Simulation summary

tetragonal AsInS₄ (I4̄); r2SCAN+rVV10; volume of the conventional unit cell: 303.5 Å³; number of atoms in the cell: 12
monoclinic BaO₆Ra₂U (P2₁/c); GGA-PBEsol; volume of the conventional unit cell (Z = 2): 374.6 Å³
orthorhombic HNaO; PBE+D3; cell volume V (12 atoms): 124.5 Å³
cubic PdTl₂ (Fm3̄m); r2SCAN+rVV10; volume of the unit cell: 287.2 Å³; number of atoms in the cell: 12; volume per atom: 23.93 Å³
cubic Ni₄SnU (F4̄3m); r²SCAN (remark: doubtful); cell volume V: 343.7 Å³; number of atoms in the cell: 24
orthorhombic AuFrSe₃U (Cmcm); r2SCAN+rVV10; conventional cell volume: 728.6 Å³; number of formula units Z: 4
triclinic O₁₆Ti₃W₅ (P1); GGA-PBEsol; volume of the conventional unit cell (Z = 1): 238.7 Å³
tetragonal AlN₇Sc₆ (I4/mmm); r²SCAN; cell volume (28 atoms): 308.2 Å³